| compound | space group | theory | remark | highest zone-center phonon frequency [cm-1] |
|---|---|---|---|---|
| Bi4Ti3O12 | Cc | DFT (r2SCAN) | without LO-TO splitting | 861 |
| Al3S4 | C2/m | MACE-MPA-0 (machine-learned potential) | without LO-TO splitting | 417 |